Calculated properties

Formula  Space group  Functional  Remark  Result
NaSbTeSe  R3m  r2SCAN+rVV10  -  volume of the unit cell (hexagonal axes, Z = 3) 337.9 Å³
Sr₂CaRuO₆  #87  PBEsol  -  volume of the unit cell (20 atoms) 266.4 Å³; volume per atom 13.32 Å³
Na2YInO4  P2/m  r2SCAN+D3(BJ)  -  volume of the unit cell 103.0 Å³; number of formula units Z 1; volume per atom 12.88 Å³
KLiGeS₂  #11  r2SCAN  -  volume of the unit cell (10 atoms) 241.7 Å³; volume per atom 24.17 Å³
vanadium(III) oxide  #12  CHGNet 0.3.0 (machine-learned potential)  doubtful: it relaxed to a cell whose proportions differ from the given one's by over 8%  volume of the unit cell (20 atoms) 220.7 Å³
FeB-type lanthanum monosilicide  #62  r2SCAN  -  volume of the unit cell 206.7 Å³; number of formula units Z 4
hcp Al  P63/mmc  EAM (force field)  -  volume of the unit cell 34.03 Å³; number of atoms in the cell 2; volume per atom 17.02 Å³
CdCl2  R-3m  rev-vdW-DF2  -  volume of the unit cell (hexagonal axes) 229.0 Å³; number of formula units Z 3
Cd₂GaNbO₆  #14  r2SCANh  -  volume of the unit cell (Z = 2) 223.2 Å³
titanite-type CaAlSiO₄F  -  r2SCAN  -  volume of the unit cell (32 atoms) 344.0 Å³
GeS  Cmc21  r2SCAN+rVV10  -  volume of the unit cell 171.4 Å³; number of atoms in the cell 8; volume per atom 21.43 Å³
TlAl₇Te₁₆O₄₄  #1  r2SCAN  -  volume of the unit cell (Z = 1) 1008 Å³
GdCuAl2  R-3m  PBE+U  -  volume of the unit cell (hexagonal axes, Z = 9) 666.7 Å³
Y₆C₂PS₃  #12  r2SCAN  -  volume of the unit cell (Z = 2) 481.8 Å³; volume per atom 20.07 Å³
La₂MnIr₃  #166  r2SCAN  -  volume of the unit cell (hexagonal axes, 18 atoms) 344.0 Å³; volume per atom 19.11 Å³
Mg2Hg4SeS5  P1  r2SCAN+rVV10+SOC  -  volume of the unit cell (12 atoms) 298.4 Å³
CsRbBa2P2  P-4m2  AM05  -  volume of the unit cell 236.3 Å³; number of formula units Z 1
CuSn₂  #225  HSE06  -  volume of the unit cell (Z = 4) 269.5 Å³; volume per atom 22.46 Å³
HgCd₆Te₇  #119  MACE-MPA-0 (machine-learned potential)  -  volume of the unit cell 1032 Å³; number of atoms in the cell 28
Sr₂TiMnTe₆  #164  MACE-MPA-0 (machine-learned potential)  -  volume of the unit cell 310.7 Å³; number of atoms in the cell 10
NbS₂IBr  #2  r2SCAN+D3(BJ)  -  volume of the unit cell 266.0 Å³; number of formula units Z 2
V₈Au₂AlSiB₄  #44  r2SCAN+D3(BJ)  -  volume of the unit cell (Z = 2) 390.3 Å³; volume per atom 12.20 Å³
Ag₂AuTlTiO₄  #111  TPSS  -  volume of the unit cell (9 atoms) 181.0 Å³
Ba4Ru4As3PF4  I4mm  r2SCAN  -  volume of the unit cell (Z = 2) 649.6 Å³